Computed values

Er3NiAl3Si2 (erbium nickel aluminum silicide) (space group P-62m, hexagonal) by r2SCAN → unit cell volume 163.7 Å³, number of formula units Z 1
cobalt monosulfide (CoS) (space group P42/mmc, tetragonal) by r2SCAN → unit cell volume (4 atoms) 58.89 Å³
Ca2RuZnO6 (calcium ruthenium zinc oxide) (space group I4/m, tetragonal) by PBEsol → unit cell volume 225.8 Å³, number of atoms in the cell 20, volume per atom 11.29 Å³
Zr4C2NO (space group Imma, orthorhombic) by SevenNet-l3i5 (machine-learned potential) → unit cell volume (Z = 4) 408.9 Å³
C6H10Cl4N4Sn (space group P-1, triclinic) by rVV10 → unit cell volume (Z = 1) 336.2 Å³
MgCdSn2O6 (magnesium cadmium tin oxide) (space group R3, rhombohedral) by MACE-MPA-0 (machine-learned potential) → unit cell volume (hexagonal axes) 375.3 Å³, number of formula units Z 3
Bi3SbTe6 (space group Cm, monoclinic) by PET-MAD-S 1.6+D3(BJ) (machine-learned potential) → unit cell volume (Z = 2) 689.8 Å³, volume per atom 34.49 Å³
Pt6SiGe2 (space group P-6, hexagonal) by r2SCAN → unit cell volume (Z = 1) 137.2 Å³
PbSn3S4 (lead tin sulfide) (space group R-3m, rhombohedral) by LDA → unit cell volume (hexagonal axes) 566.4 Å³, number of formula units Z 3, volume per atom 23.60 Å³
BaSrCu2S3 (barium strontium copper sulfide) (space group Pnma, orthorhombic) by r2SCAN → unit cell volume (28 atoms) 625.2 Å³
PrK2SbS4 (space group C2, monoclinic) by r2SCAN+rVV10 → unit cell volume (16 atoms) 434.7 Å³, volume per atom 27.17 Å³
Zr (space group Fm-3m) by r2SCAN → unit cell volume 93.22 Å³, number of atoms in the cell 4, volume per atom 23.31 Å³
cuprous sulfate (Cu2SO4) (space group Fddd, orthorhombic) by r2SCAN+rVV10 → unit cell volume 679.3 Å³, number of formula units Z 8, volume per atom 12.13 Å³
LiNiF4 (lithium nickel fluoride) (space group C2/m, monoclinic) by r2SCAN+U → unit cell volume 121.0 Å³, number of formula units Z 2
Nb3TaCP3 (space group R3m, rhombohedral) by MACE-MPA-0 (machine-learned potential) → unit cell volume (hexagonal axes, Z = 3) 358.5 Å³
intermetallic Mn5Ni8Sn3 (space group Pm-3m, cubic) by r2SCAN → unit cell volume 213.9 Å³, number of atoms in the cell 16
Zr2AuC (zirconium gold carbide) (space group R-3m, rhombohedral) by PBEsol → unit cell volume (hexagonal axes) 199.2 Å³, number of atoms in the cell 12
Fr2YbBr4 (francium ytterbium bromide) (space group I4/mmm, tetragonal) by r2SCAN+rVV10 → unit cell volume (Z = 2) 577.1 Å³
bcc chromium metal by r2SCAN → unit cell volume (2 atoms) 22.75 Å³, volume per atom 11.38 Å³
Li2SbAsO4F4 (space group P-1) by r2SCAN+rVV10 → unit cell volume (Z = 1) 120.1 Å³
BaCa3Pd (space group Pm-3m) by SCAN+rVV10 → unit cell volume (5 atoms) 192.6 Å³
W2V3C2N3 (space group R3m, rhombohedral) by PBEsol → unit cell volume (hexagonal axes, Z = 3) 277.7 Å³
intermetallic CoAgInBi (space group Pmn21, orthorhombic) by LDA → unit cell volume 155.7 Å³, number of atoms in the cell 8
Zr2TiVS8 (zirconium titanium vanadium sulfide) (space group P-3m1, trigonal) by r2SCAN+D3(BJ) → unit cell volume 245.6 Å³, number of formula units Z 1, volume per atom 20.46 Å³
NbW8 (space group I4/mmm) by r2SCAN → unit cell volume (Z = 2) 290.0 Å³
W2CrB2 (tungsten chromium boride) (space group Pnnm, orthorhombic) by PBE → unit cell volume (Z = 4) 214.8 Å³
CaBAsO5 (space group P31, trigonal) by r2SCAN → unit cell volume (Z = 3) 275.3 Å³
Li5Be2N3 (lithium beryllium nitride) (space group P-1, triclinic) by r2SCAN → unit cell volume (20 atoms) 180.6 Å³, volume per atom 9.030 Å³
Ga2HfTaN5 (gallium hafnium tantalum nitride) (space group Pna21, orthorhombic) by r2SCAN → unit cell volume 415.1 Å³, number of formula units Z 4
Cd12S10TeSe (space group P1, triclinic) by r2SCAN → unit cell volume (24 atoms) 635.1 Å³
intermetallic HfWFe2 (space group P4/mmm, tetragonal) by SevenNet-l3i5 (machine-learned potential) → unit cell volume (4 atoms) 58.46 Å³
Ruddlesden-Popper distrontium titanate by LDA → unit cell volume 181.1 Å³, number of formula units Z 2, volume per atom 12.93 Å³